Simulation summary

| formula | symmetry | case | theory | result |
|---|---|---|---|---|
| K2Au | I4/mmm | - | r²SCAN+rVV10 | density 3.67 g/cm³; energy above competing phases 38 meV/atom; cohesive energy 2.04 eV/atom; states at Fermi level 0.58 per eV per atom |
| AlCuLi4Si2 | P-4m2, No. 115 | - | r²SCAN+rVV10 | density 2.74 g/cm³; cohesive energy 3.27 eV/atom; states at Fermi level 0.008 per eV per atom |
| Th8C | Fm-3m, No. 225 | - | r2SCAN | density 11.64 g/cm³; cohesive energy 6.19 eV/atom |
| Pt2MnLu2 | Cmmm, No. 65 | - | r2SCAN | density 12.48 g/cm³; energy above competing phases 167 meV/atom; cohesive energy 5.59 eV/atom; states at Fermi level 0.54 per eV per atom |
| tetragonal Pt2LaGe2 | - | NM calculation | r2SCAN | density 11.50 g/cm³; cohesive energy 5.64 eV/atom; states at Fermi level 0.531 per eV per atom |
| ZrNiSi | F-43m | - | r2SCAN | density 6.08 g/cm³; energy above competing phases 60 meV/atom; cohesive energy 5.88 eV/atom |
| Ca3Cu2CN4 | P-4m2, No. 115 | - | r2SCAN | density 3.58 g/cm³; energy above competing phases 89 meV/atom; cohesive energy 4.80 eV/atom |
| Cs2AgSbI6 | Fm-3m | no spin | r2SCAN | density 4.79 g/cm³; cohesive energy 2.39 eV/atom |
| U5Sb3Te | P6_3/mcm, No. 193 | - | PBE | density 11.95 g/cm³; energy above competing phases 64 meV/atom; cohesive energy 4.88 eV/atom; states at Fermi level 2.92 per eV per atom |
| PbAu2O4 | I41/a | - | PBE | density 10.61 g/cm³; energy above competing phases -114 meV/atom; cohesive energy 3.58 eV/atom |
| BiHgMg | Pnma, No. 62 | - | r2SCAN | density 8.86 g/cm³; cohesive energy 1.57 eV/atom; states at Fermi level 0.39 per eV per atom |
| AlAu2Lu2 | Immm, No. 71 | - | r2SCAN | density 12.05 g/cm³; cohesive energy 4.56 eV/atom; states at Fermi level 0.742 per eV per atom |
| ordered Hg0.2Cd0.8O | I4/m, No. 87 | - | r2SCAN | density 9.12 g/cm³; energy above competing phases 45 meV/atom; cohesive energy 2.94 eV/atom; states at Fermi level 0.069 per eV per atom |
| TcHfSb | Pnma, No. 62 | - | r2SCAN | density 11.44 g/cm³; cohesive energy 5.46 eV/atom; states at Fermi level 0.107 per eV per atom |
| IrCsO2 | R-3m, No. 166 | - | r²SCAN+rVV10 | density 10.02 g/cm³; energy above competing phases 172 meV/atom; cohesive energy 4.54 eV/atom |
| CsRbS | P4/nmm | - | r2SCAN | density 3.55 g/cm³; energy above competing phases 29 meV/atom |